Computed values

GFN1-xTB (tight binding) run on InGaN2 in Cm, monoclinic finished: unit cell volume = 357.9 Å³, number of formula units Z = 6, volume per atom = 14.91 Å³
r²SCAN0+SOC run on In3Al2Sb2As3 in R3m finished: unit cell volume (hexagonal axes) = 846.1 Å³, number of formula units Z = 3
r²SCAN+rVV10 run on HfBCl in P-3m1, trigonal finished: unit cell volume = 90.54 Å³, number of formula units Z = 2
DFT (r2SCAN) run on CuPt-ordered InGaAs2 finished: unit cell volume (hexagonal axes, 12 atoms) = 307.4 Å³
EAM (force field) run on L10 NiCu finished: unit cell volume (Z = 1) = 22.68 Å³, volume per atom = 11.34 Å³
DFT (PBEsol) run on LiSrHf7O16 in P1, triclinic finished: unit cell volume (25 atoms) = 307.5 Å³
r²SCAN+rVV10 run on Ba3In2P4 in C2/c, monoclinic finished: unit cell volume = 1077 Å³, number of atoms in the cell = 36
r²SCAN+U run on CoPO4 in P21/c, monoclinic finished: unit cell volume = 331.4 Å³, number of formula units Z = 4, volume per atom = 13.81 Å³
DFT (r2SCAN) run on Mn3Pt2 in P4/mmm (remark: not the ground state; doubtful) finished: unit cell volume (Z = 2) = 150.8 Å³
r²SCAN+U run on CsNiF6 in R-3, rhombohedral finished: unit cell volume (hexagonal axes, 24 atoms) = 379.0 Å³
MACE-MPA-0 (machine-learned potential) run on Zr2NbCN2 in Pm, monoclinic finished: unit cell volume = 77.21 Å³, number of atoms in the cell = 6, volume per atom = 12.87 Å³
vdW-DF-cx run on moncheite (PtTe2) finished: unit cell volume (Z = 1) = 73.41 Å³